Simulation summary

Within r²SCAN, TiAg3Br2F6 (#12) is found to have a mean net atomic charge of Ag from Bader analysis of 0.78 e, a mean net atomic charge of Ti from Bader analysis of 2.54 e, a mean net atomic charge of Br from Bader analysis of -0.31 e and a mean net atomic charge of F from Bader analysis of -0.71 e.

the pyrochlore Sn2Bi2O7 (100) surface (#227) was studied in r²SCAN, where its γ_surf equals 1.17 J/m^2.

Within r²SCAN, Hf2TiRh9 (P4/mmm) is found to have an absorptive part of the interband relative permittivity at 0.5 eV of 40, an absorptive part of the interband relative permittivity at 0.75 eV of 34, an absorptive part of the interband relative permittivity at 1 eV of 55, an absorptive part of the interband relative permittivity at 1.25 eV of 47, an absorptive part of the interband relative permittivity at 1.5 eV of 37 and an absorptive part of the interband relative permittivity at 2 eV of 26.

Zn2Cu6Mn (#12) was studied in r²SCAN, where its partial DOS of Mn 3d states at EF per eV and Mn atom equals 0.40, its partial DOS of Cu 3d states at EF per eV and Cu atom equals 0.084 and its partial DOS of Zn 3d states at EF per eV and Zn atom equals 0.007.

Interstitial Sr in SrTiN2 (P4/nmm) (in the growth that favours it most) was studied in r2SCAN with HSE06 band edges (remark: further charges may be stable), where its formation energy in the +1 charge state with the Fermi level at the valence band maximum equals 2.10 eV and its formation energy in the 0 charge state with the Fermi level at the valence band maximum equals 4.04 eV.

Within r2SCAN + spin-orbit coupling, conduction electrons in SnCaN2 (#166) is found to have a Seebeck coefficient at 300 K and a carrier concentration of 1e+18 cm⁻³ of -290 μV/K, a Seebeck coefficient at 300 K and a carrier concentration of 1e+19 cm⁻³ of -118 μV/K and a Seebeck coefficient at 300 K and a carrier concentration of 1e+20 cm⁻³ of -31 μV/K.

SnBe2GeP4 (#121) (temperature: 300) was studied in Boltzmann equation in PET-MAD, on a structure that the potential relaxed and DFT didn't, where its wave-like tunneling fraction of κL at 300 K from the Boltzmann transport equation with a machine learning potential equals 0.22 %, its MLIP-BTE ratio of four-phonon to total scattering for heat-conducting modes at T = 300 K equals 5.7 %, its phonon mean free path at 50% cumulative lattice thermal conductivity at 300 K (BTE, machine-learning potential) equals 277.4 nm, its 300 K lattice thermal conductivity (LTC) along a from the Peierls–Boltzmann equation using a machine-learned potential equals 46.99 W/(m·K), its lattice contribution to the thermal conductivity along b at 300 K (Boltzmann transport, ML interatomic potential) equals 46.99 W/(m·K) and its κph ∥ c (300 K, BTE, ML potential) equals 27.12 W/(m·K).

Within r²SCAN, Ga3In2As3Sb2 (#160) (cell parameters taken from In2Ga3P3Sb2) is found to have a mean nearest-neighbor separation of 2.508 Å and an average distance from the As site to its 4 nearest neighbors of 2.513 Å.

NbMo (Imma) was studied in GGA-PBEsol, where its electronic DOS in a window of about ±0.2 eV centered on the Fermi energy equals 0.585 states/eV per atom, its average Fermi velocity equals 6.765 10⁵ m/s, its G_Hill equals 87.63 GPa, its E_VRH equals 233.5 GPa, its energy per atom referenced to the CsCl-type structure equals 8.54 meV atom⁻¹ and its Hill-averaged Poisson ratio equals 0.333.

Within r²SCAN, the Y3Mo/HfO2 interface (remark: a learned potential made the glass) is found to have a separated-electrode WF of 2.999 eV.

Rb2SrCaAs2 (P-4m2) was studied in r²SCAN, where its cell parameter a equals 5.303 Å, its unit-cell parameter c equals 7.986 Å, its crystal density equals 3.316 g/cm^3, its mean nearest-neighbor separation equals 3.189 Å and its average distance between As and its 4 nearest neighbours equals 3.050 Å.

Within r2SCAN+U, K2PbNiN6O12 (#202) is found to have an energy above hull (E_hull) of 112 meV atom⁻¹, a crystal density of 3.49 g/cm^3 and a formation enthalpy with spin-orbit coupling of -0.768 eV/atom.

the Nb3K2F9 (11-2) surface (#12) was studied in r²SCAN, where its γ_surf equals 0.21 J/m^2.

CH8N4O4S (#2) was studied in HSE06+BSE, where its lowest direct exciton binding energy equals 1.699 eV, its energy of the first bright exciton equals 5.374 eV and its index of refraction at 589 nm (excitons included) equals 1.659.

HfRb2Se3 (#63) was studied in r2SCAN+rVV10 (remark: has imaginary modes), where its softest phonon mode frequency (negative if unstable) equals -20 cm^-1, its upper limit of the phonon spectrum equals 278 cm^-1 and its highest LO phonon frequency at Γ equals 278 cm^-1.

Within HSE06+D3, Ag2TaXeF11 (C2/c) is found to have a volume of 16.4 A^3/atom.

CdSrGeSe4 (#40) was studied in r2SCAN+rVV10, where its per-atom electron population of the occupied Cd(4d) states equals 10, its cadmium 4d band centre (filled states only, valence band top at zero) equals -7.93 eV, its per-atom electron population of the occupied Ge(4s) states equals 1.3, its germanium 4s band centre (filled states only, valence band top at zero) equals -9.37 eV, its per-atom electron population of the occupied Ge(4p) states equals 2.3 and its per-atom electron population of the occupied Se(4p) states equals 4.8.

Al3InPAs3 (#160) was studied in r2SCAN+SOC (remark: doubtful: it includes the strain energy of another functional's geometry), where its formation energy per atom equals -0.57 eV/atom.

AuCo7 (#225) (cell parameters taken from Co7Cu) was studied in BEEF-vdW, where its electronic DOS in a window of about ±0.2 eV centered on the Fermi energy equals 1.186 states/eV per atom, its spin polarization ratio near the Fermi energy equals -79.06 %, its G_Hill equals 107.4 GPa, its E_VRH equals 283.4 GPa, its elastic constant C11 equals 335.0 GPa and its elastic constant C12 equals 224.3 GPa.

CoLa2Ba (#160) was studied in HSE, where its lowest q = 0 optical phonon frequency ν_opt (minus sign if imaginary) equals 25.58 cm^-1.

C4HN5 (P21/c) was studied in DD-RSH-CAM, where its calculated E_gap equals 7.04 eV.

Within r²SCAN, ZnRhLaGe2 (#119) is found to have a B0 of 108 GPa.

InRuNiZr (#216) was studied in r²SCAN, where its net magnetization equals 0.20 Bohr magnetons per atom.

PdCs3S2 (#167) was studied in r2SCAN+rVV10, where its Pd magnetic moment equals 0.45 Bohr magnetons and its S magnetic moment equals 0.14 Bohr magnetons.